In2GaP2As (Imm2) | DFT (PBEsol) | unit cell volume (Z = 2): 293.1 Å³ | volume per atom: 24.43 Å³
BiSn$_{2}$Sr (P4/mmm, no. 123) | vdW-DF3-opt1 | unit cell volume: 116.1 Å³ | number of formula units Z: 1
N$_{2}$TaV (P$\bar{6}$m2, no. 187) | vdW-DF-cx | unit cell volume: 38.64 Å³ | number of formula units Z: 1
MoS$_{4}$Te$_{2}$W$_{2}$ (Cm, no. 8) | r2SCAN+D3(BJ) | unit cell volume: 366.9 Å³ | number of atoms in the cell: 18